DFT results

Task: estimate the GGA-PBEsol result for TlAg2InCl6 (space group R-3).
Answer: volume of the conventional unit cell (hexagonal axes) 847.2 Å³ and number of atoms in the cell 30

Task: estimate the HISS+SOC result for RbCaSbCl6 (space group P312).
Answer: unit cell volume (Z = 1) 309.8 Å³

Q: What does PET-MAD-S 1.6 (machine-learned potential) give for Fr2PtH4 (space group I4/mmm, tetragonal)?
A: The volume of the unit cell (14 atoms) is 384.9 Å³ and the volume per atom is 27.49 Å³.

Q: What does MACE-MPA-0+D3(BJ) (machine-learned potential) give for Pb2ZrTiO6 (PZT 50/50) (space group Cm, monoclinic)?
A: The unit cell volume (20 atoms) is 279.8 Å³ and the volume per atom is 13.99 Å³.

Task: estimate the GGA-PBEsol result for YLuC3N6 (space group R3, rhombohedral).
Answer: volume of the conventional unit cell (hexagonal axes, 33 atoms) 510.7 Å³

Q: What does PET-OMAD-S (machine-learned potential) give for Ca3Hg3As2P (space group P-62m, hexagonal)?
A: The unit cell volume (9 atoms) is 204.7 Å³.

Q: What does GGA-PBEsol give for cubic perovskite lanthanum indate?
A: The volume of the unit cell is 70.13 Å³ and the number of atoms in the cell is 5.

Task: estimate the r2SCAN+rVV10 result for NdAlBi2 (space group P3, trigonal).
Answer: unit cell volume 2167 Å³ and number of formula units Z 18

Task: estimate the r2SCAN meta-GGA result for IrRh7 (space group Fm-3m).
Answer: volume of the conventional unit cell (Z = 4) 440.7 Å³

Q: What does r2SCAN+rVV10 give for Cs8In11I (space group R-3c)?
A: The unit cell volume (hexagonal axes, Z = 6) is 5252 Å³.

Q: What does r2SCAN meta-GGA give for Sr2Se3 (space group I41md, tetragonal)?
A: The cell volume (20 atoms) is 569.1 Å³ and the volume per atom is 28.45 Å³.

Task: estimate the r2SCAN+U result for Hg2FeWO6 (space group P-1, triclinic).
Answer: conventional cell volume (20 atoms) 394.4 Å³ and volume per atom 19.72 Å³